{"compound": "rhombohedral Pb2Cd2SnSe5", "space_group": "R3m, #160", "system": "R3m ordered phase, 25% dissimilar pairs", "method": "PET-OMat-S (machine-learned potential)", "energy measured from that of the R-3m ordering with an unlike-pair fraction of 0% [meV/atom]": -1.358}